Computed values

formula  space group  method  result
In1 Se1  C2/m  HSE06 hybrid DFT  calculated layer band gap 2.43 eV
Nb1 Te2  P-3m1  r2SCAN+rVV10  calculated layer band gap 0.00 eV
Ba6 N1 P1  C2/m  r2SCAN+rVV10  calculated layer band gap 0.00 eV
Li2C2N8·2H2O  P-1  HSE06 hybrid DFT  calculated layer band gap 5.50 eV
Ag1 S8 Ta4  Pm  r2SCAN+rVV10  calculated layer band gap 0.00 eV
Bi2Sn2Te5  P-3m1  HSE06 hybrid DFT  calculated layer band gap 0.82 eV
Ag1 S8 V4  Pm  r2SCAN+rVV10  calculated layer band gap 0.00 eV
H1 I2 Pu1  R3m  r2SCAN+rVV10  calculated layer band gap 0.69 eV; calculated layer band gap with spin-orbit coupling 0.53 eV
Nb2CTeS  P3m1  r2SCAN+rVV10  calculated layer band gap 0.00 eV
Pd2TeSe3  C2/m  HSE06 hybrid DFT  calculated layer band gap 0.66 eV
I4 Sn1 V1  C2/m  HSE06 hybrid DFT  calculated layer band gap 2.72 eV
Nb5S8  P312  r2SCAN+rVV10  calculated layer band gap 0.00 eV
B1 Gd2 I5 Sc2  C2/m  HSE06 hybrid DFT  calculated layer band gap 0.38 eV
S1 Sb2 Se2  R3m  HSE06 hybrid DFT  calculated layer band gap 1.14 eV
Mo6 Sn1 Te6  C2/m  r2SCAN+rVV10  calculated layer band gap 0.00 eV
Bi2 Ca1 O4  R-3m  HSE06 hybrid DFT  calculated layer band gap 3.91 eV
Pb2TeBr2  P-3m1  HSE06 hybrid DFT  calculated layer band gap 2.41 eV
LiGa(NH2)4  P21  HSE06 hybrid DFT  calculated layer band gap 4.50 eV
Cr3 F8 In2  P-1  HSE06 hybrid DFT  calculated layer band gap 3.77 eV